Calculated properties

- tetragonal MoW<sub>3</sub>O<sub>12</sub> in P4mm: PBEsol unit cell volume 223.0 Å³, number of formula units Z 1
- LaMo2Si2C in P4/mmm: r2SCAN unit cell volume (6 atoms) 98.39 Å³, volume per atom 16.40 Å³
- trigonal ordered In<sub>0.25</sub>Ga<sub>0.75</sub>Te in P3m1: PET-MAD-S 1.6+D3(BJ) (machine-learned potential) unit cell volume 503.0 Å³, number of atoms in the cell 16
- trigonal Ta<sub>2</sub>SiSeTe in P3m1: r2SCAN+D3(BJ) unit cell volume 107.7 Å³, number of atoms in the cell 5, volume per atom 21.55 Å³
- vacancy-ordered double perovskite rubidium hexabromoplatinate(IV) in Fm-3m: LDA unit cell volume (Z = 4) 1027 Å³, volume per atom 28.54 Å³
- tetragonal In<sub>2</sub>Ru in P4/mmm: PET-MAD-S 1.6 (machine-learned potential) unit cell volume (Z = 1) 63.90 Å³, volume per atom 21.30 Å³
- tetragonal Al<sub>2</sub>CuRu in P4/mmm: PBEsol unit cell volume 51.93 Å³, number of atoms in the cell 4
- K2TeBr6 in I4/m: PET-MAD-S 1.6 (machine-learned potential) unit cell volume 616.4 Å³, number of atoms in the cell 18
- trigonal Mo<sub>5</sub>Ti<sub>11</sub>N<sub>15</sub> in P3m1: r2SCAN unit cell volume (31 atoms) 305.0 Å³, volume per atom 9.840 Å³
- strontianite (strontium carbonate) in Pnma: PET-MAD (a learned potential that was trained on r2SCAN), at its own relaxed structure and not DFT's unit cell volume (Z = 4) 257.4 Å³
- double perovskite ReNiSr<sub>2</sub>O<sub>6</sub>: r2SCAN unit cell volume (Z = 2) 242.2 Å³
- β-Sn in I41/amd: r2SCAN unit cell volume (4 atoms) 110.4 Å³, volume per atom 27.60 Å³
- Mg4Zn12TeS15 in R3m: r2SCAN unit cell volume (hexagonal axes) 1997 Å³, number of formula units Z 3, volume per atom 20.80 Å³
- Cu3PdSbSe5 in P212121: r2SCAN+rVV10 unit cell volume (40 atoms) 903.2 Å³, volume per atom 22.58 Å³
- Pb2TiRuO6 in P4/mmm: PBEsol unit cell volume 120.2 Å³, number of formula units Z 1
- cubic GaLuO<sub>3</sub> in Pm-3m: vdW-DF-C09 unit cell volume (5 atoms) 54.45 Å³, volume per atom 10.89 Å³
- Li2MgSn3 in P-3m1: r2SCAN unit cell volume 129.9 Å³, number of atoms in the cell 6
- orthorhombic NbMo<sub>3</sub>S<sub>8</sub> in Pmm2: vdW-DF-C09 unit cell volume 210.4 Å³, number of formula units Z 1
- rhombohedral Hg<sub>3</sub>BeTe<sub>3</sub>S in R3m: r2SCAN unit cell volume (hexagonal axes, 24 atoms) 705.7 Å³
- monoclinic GaBr<sub>2</sub>I in C2/m: r2SCAN+rVV10 unit cell volume 262.6 Å³, number of atoms in the cell 8
- monoclinic ordered AgInS<sub>0.5</sub>TeSe<sub>0.5</sub> in C2: vdW-DF2 unit cell volume 538.5 Å³, number of atoms in the cell 16, volume per atom 33.65 Å³
- orthorhombic Ga<sub>5</sub>Co<sub>2</sub>Ge in Pnnm: r2SCAN unit cell volume 247.0 Å³, number of formula units Z 2
- rhombohedral ordered NiGeS<sub>0.5</sub>Te<sub>1.5</sub> in R3m: r2SCAN+rVV10 unit cell volume (hexagonal axes) 526.7 Å³, number of atoms in the cell 24, volume per atom 21.95 Å³
- rhombohedral HfZrO<sub>4</sub> in R-3m: optB86b-vdW unit cell volume (hexagonal axes) 195.6 Å³, number of formula units Z 3